First-principles data

Formula; Space group; Case; Theory; Result
tetragonal ordered Ba0.5Sr0.5Co2P4; P4/mmm; biaxial ε∥ = +2%, (001) plane; SevenNet-l3i5 (machine-learned potential); "ΔE vs. the undeformed cell 6.972 meV/atom; mean in-plane normal stress in the tension-positive convention 3.248 GPa"
orthorhombic YIn2IO8; Cmmm; -; r²SCAN; energy spacing of the two uppermost valence bands 0.57 eV
rhombohedral SrAg4In2Al; R-3m; -; r²SCAN; "absorptive part of the interband relative permittivity at 0.5 eV 46; absorptive part of the interband relative permittivity at 0.75 eV 35; absorptive part of the interband relative permittivity at 1 eV 33; absorptive part of the interband relative permittivity at 1.25 eV 32; absorptive part of the interband relative permittivity at 1.5 eV 27; absorptive part of the interband relative permittivity at 2 eV 20"
monoclinic ordered Sr0.5Ca0.5Al2O4; Pm; -; r²SCAN; "mean electronic dielectric constant ε∞ 3.102; orientationally averaged refractive index in the long-wavelength limit 1.761"
monoclinic ordered CuBSe0.5S1.5; C2; Si at the B position (Si_B); r²SCAN with HSE06 band edges; "zero-phonon line energy E_ZPL for capture of a hole by the defect with charge -1 1.90 eV; dFC (hole capture, initial charge state -1) 0.43 eV; average phonon energy for hole capture in charge state -1 29 meV; lower-bound estimate of the Huang–Rhys parameter S for hole trapping in charge state -1 14.8; classical NMP hole-capture barrier (initial charge state -1) 1.24 eV; luminescence band maximum for radiative capture of a hole by the defect with charge -1 1.46 eV"
Sn2W3Cl14; P1; -; r²SCAN+U+rVV10; "W–Cl nearest-neighbor distance 2.31 Å; Sn–Cl nearest-neighbor distance 2.42 Å"
orthorhombic Zr2Ge3; Pmmn; -; r²SCAN; "density ρ 7.18 g/cm^3; E_compound − E_competing phases 32 meV/atom; cohesive energy 5.30 eV atom⁻¹; Fermi-level density of states 0.26 per eV per atom"
tetragonal SrCoN; P4_2/mmc; -; r²SCAN; "electron occupation of the 3d subshell per cobalt atom 7.7; occupied Co 3d band center relative to the Fermi level -1.84 eV; electron occupation of the 2p subshell per nitrogen atom 4.5; occupied N 2p band center relative to the Fermi level -3.55 eV"